Calculated properties

K2Al(SO4)F3 (space group Pbcn, No. 60), calculated at 300 K | DFT-r2SCAN | 50% quantile of the κL-weighted phonon frequency distribution: 77 cm⁻¹ | 90% quantile of the κL-weighted phonon frequency distribution: 480 cm⁻¹
bismuth orthotantalate (BiTaO4) (space group Cm, No. 8) | r2SCAN shifted to the HSE06 gap | direct absorption edge (α = 1 μm⁻¹): 4.80 eV | calculated onset–gap separation (E_onset − E_gap): 0.61 eV | direct absorption edge (α = 10 μm⁻¹): 5.28 eV | optical absorption coefficient for vertical transitions at a wavelength of 589 nm: 0.00 per μm | ideal solar cell efficiency for a 0.5 μm thick absorber with direct absorption only: 0.0 %
calcium molybdenum fluoride CaMoF5 (space group P21/c, No. 14) | r2SCAN+U | hull distance: 37 meV per atom | crystallographic density Dx: 3.56 g/cm3
bismuth indium sulfide Bi4In2S9 (space group P-3c1, No. 165) | r2SCAN+rVV10 | S 3p orbital occupancy per atom: 4.7 | occupied S 3p band centre relative to the VBM: -2.58 eV
SrTa2O6 (space group Amm2) | G₀W₀@r2SCAN (with r2SCAN's spin-orbit coupling added) | calculated Eg^dir (G0W0+SOC): 4.84 eV | calculated ΔEg (direct minus fundamental, SOC-corrected G0W0): 0.44 eV
hafnium(IV) oxide (HfO2) (space group Pca21, No. 29), point defect Lu_Hf | DFT-r2SCAN | (0/−) defect level above the top of the valence band: 0.03 eV
scandium molybdenum oxide Sc6MoO12 (space group R-3, No. 148), point defect Mo_Sc | r2SCAN with HSE06 band edges (remark: further charges may be stable) | no. of unpaired electrons for defect charge +3: 0.00 | no. of unpaired electrons for defect charge +2: 1 | no. of unpaired electrons for defect charge +1: 2
sodium samarium dysprosium selenide Na3SmDy2Se6 (space group C2/m, No. 12) | DFT-HSE06 (remark: 4f levels left out) | calculated E_gap: 2.6 eV